Calculated properties

TmOs<sub>2</sub>Si<sub>2</sub> [No. 139] | r2SCAN | conventional cell volume (Z = 2) 163.7 Å³
As<sub>2</sub>Se<sub>3</sub> [No. 62] | r²SCAN+D4 | conventional cell volume 503.6 Å³ | number of formula units Z 4
CuCr<sub>2</sub>Te<sub>3</sub>Br [No. 46] | r²SCAN+rVV10 | unit cell volume 690.2 Å³ | number of atoms in the cell 28
W4FeNiB4 [P4/mnc] | r2SCAN | cell volume 208.2 Å³ | number of atoms in the cell 20
TaPt [No. 123] | LDA | conventional cell volume (2 atoms) 31.12 Å³
Nb<sub>3</sub>N<sub>5</sub> [No. 63] | r2SCAN | conventional cell volume (Z = 4) 411.2 Å³
InAl<sub>3</sub>BP<sub>5</sub> [No. 160] | PET-OMat-S (machine-learned potential) | volume of the unit cell (hexagonal axes) 601.9 Å³ | number of formula units Z 3
Al<sub>4</sub>Se<sub>3</sub>Po<sub>2</sub> [No. 12] | PBEsol | volume of the conventional unit cell (Z = 2) 415.9 Å³ | volume per atom 23.11 Å³
La<sub>2</sub>Au<sub>4</sub>ZnGaIn<sub>2</sub> [No. 21] | r2SCAN | volume of the unit cell (20 atoms) 451.9 Å³ | volume per atom 22.60 Å³
Na2PuBr5 [Cmcm] | r²SCAN+U | unit cell volume (Z = 4) 1175 Å³
Ba2Ga2TaNbO10 [P-1] | PBEsol | cell volume 229.5 Å³ | number of formula units Z 1
ZnGa2Se4 [R3m] | rev-vdW-DF2 | unit cell volume (hexagonal axes, 21 atoms) 497.4 Å³ | volume per atom 23.68 Å³
PbSnPBi [No. 160] | AM05 | cell volume (hexagonal axes, 12 atoms) 404.5 Å³
Na<sub>2</sub>PdSe<sub>2</sub> [No. 14] | r²SCAN+rVV10 | volume of the conventional unit cell (10 atoms) 204.5 Å³
Lu<sub>2</sub>CCl<sub>2</sub> [No. 12] | SevenNet-l3i5+D3(BJ) (machine-learned potential) | unit-cell volume (Z = 2) 202.6 Å³ | volume per atom 20.26 Å³
Pd<sub>2</sub>B [No. 140] | PBEsol | cell volume (Z = 4) 138.1 Å³ | volume per atom 11.51 Å³